First-principles data

Q: What does r2SCAN meta-GGA give for the Nb-Co-Ga compound NbCo$_5$Ga$_4$ (P4/mmm)?
A: The net moment is 0.00 μB/formula unit.

Task: estimate the r2SCAN meta-GGA result for the La-Ag-Cd compound LaAg$_2$Cd (Fm$\bar{3}$m).
Answer: net magnetic moment 0.00 μB per formula unit

Task: estimate the DFT (PBEsol) result for NdCoSi (P4/nmm) (remark: 4f moments left out; the magnetic order is undecided).
Answer: magnetic moment 0.27 μB per formula unit

Task: estimate the EV93 result for the calcium manganese selenide Ca$_5$MnSe$_6$ (C2/m) (remark: other calculations of this phase find no net moment).
Answer: total spin moment 5.00 μB/formula unit

Task: estimate the r2SCAN+rVV10 result for C16H28CoN2O8 (P-1).
Answer: total spin moment per formula unit 3.00 μB

Task: estimate the r2SCAN+rVV10 result for SbIO6 (Pn-3).
Answer: net magnetic moment 0.00 μB per formula unit

Task: estimate the r2SCAN meta-GGA result for NaCo₈Al₆Sb₂ (P4/mmm).
Answer: total spin moment 0.00 μB/formula unit

Task: estimate the r2SCAN+rVV10 result for the rubidium scandium neptunium selenide Rb$_2$ScNpSe$_4$ (P2/m).
Answer: total magnetic moment 0.00 μB per formula unit

Task: estimate the r2SCAN meta-GGA result for the cesium silver palladium chloride Cs$_2$AgPdCl$_5$ (P4/mmm).
Answer: net magnetic moment 0.00 μB per formula unit

Task: estimate the r2SCAN meta-GGA result for the Cu-In compound Cu$_3$In (Fm$\bar{3}$m).
Answer: magnetic moment 0.00 μB per formula unit

Q: What does DFT (PBE) give for the lanthanum titanium indium oxide La$_2$TiInO$_6$ (R$\bar{3}$) (remark: another spin order may be lower)?
A: The total spin moment per formula unit is 1.0 μB.

Task: estimate the r2SCAN meta-GGA result for the barium tantalum vanadium oxide BaTa$_2$V$_2$O$_{11}$ (R$\bar{3}$m).
Answer: magnetic moment 0.00 μB per formula unit

Task: estimate the DFT (PBEsol) result for the Ta-Fe-Au compound TaFe$_4$Au (F$\bar{4}$3m).
Answer: total spin moment 6.19 μB per formula unit

Task: estimate the r2SCAN meta-GGA result for the La-Zn-Sn compound La$_3$ZnSn$_2$ (Pnma).
Answer: net magnetic moment 1.04 μB per formula unit

Q: What does r2SCAN+rVV10 give for Rb2U2Se5 (Cmce)?
A: The magnetic moment is 4.00 μB per formula unit.

Task: estimate the r2SCAN meta-GGA result for K₂NiCoH₆ (P-3m1) (remark: another spin order may be lower).
Answer: magnetic moment 1.0 μB per formula unit

Task: estimate the r2SCAN+D4 result for the lithium bismuth sulfide Li$_5$BiS$_4$ (R$\bar{3}$m).
Answer: total magnetic moment 0.00 μB per formula unit

Q: What does r2SCAN+rVV10 give for PtGeS (Pca2$_1$)?
A: The total magnetic moment is 0.00 μB per formula unit.

Q: What does r2SCAN+rVV10 give for KVO3 (P4mm)?
A: The net magnetic moment is 0.00 μB per formula unit.

Q: What does optB88-vdW give for Cu2Sb-type manganese aluminum germanide?
A: The magnetic moment is 1.73 μB per formula unit.

Q: What does r2SCAN meta-GGA give for Na$_2$Zn$_2$AsP (Pmmn)?
A: The total magnetic moment is 0.00 μB/formula unit.

Q: What does r2SCAN meta-GGA give for the V-W-Mn compound V$_5$WMn$_4$ (P4/mmm)?
A: The total spin moment is 0.00 μB/formula unit.

Q: What does r2SCAN meta-GGA give for the cerium titanium germanide CeTiGe (P4/nmm)?
A: The magnetic moment is 2.20 μB per formula unit.

Q: What does r2SCAN meta-GGA give for RuI2F2 (Cmmm)?
A: The magnetic moment is 0.00 μB per formula unit.

Task: estimate the PBE+U result for Cs$_2$Fe$_2$As$_2$O$_9$ (P$\bar{1}$).
Answer: net moment 0.00 μB/formula unit

Task: estimate the r2SCAN meta-GGA result for Mn2FeTaO6 (R3).
Answer: total spin moment 0.00 μB/formula unit

Q: What does r2SCAN+rVV10 give for NaInGeSe$_4$ (I$\bar{4}$)?
A: The total magnetic moment per formula unit is 0.00 μB.

Task: estimate the r2SCAN+rVV10 result for In2NpBr4Cl2 (C2/m).
Answer: magnetic moment 3.00 μB per formula unit

Task: estimate the DFT (PBEsol) result for Ta2FeZn3 (R-3m) (remark: not the ground state).
Answer: magnetic moment per formula unit 0.00 μB

Q: What does DFT (PBEsol) give for Ti2Ta4CN5 (P3m1) (remark: another spin order may be lower)?
A: The net moment is 0.74 μB/formula unit.

Q: What does DFT (PBEsol) give for the Co-Al compound CoAl$_2$ (P$\bar{3}$m1)?
A: The net moment is 0.48 μB/formula unit.

Task: estimate the r2SCAN meta-GGA result for the lanthanum palladium phosphide LaPd$_3$P$_2$ (C2/m).
Answer: net magnetic moment 0.00 μB per formula unit